First-principles data

1. SrAg2P4O12 in P4/nbm: r²SCAN S_vib at 50 K 44 J/(mol K), S_vib at 100 K 124 J/(mol K), S_vib at 200 K 264 J/(mol K), S_vib at 298 K 378 J/(mol K), S_vib at 600 K 635 J/(mol K), S_vib at 1000 K 855 J/(mol K)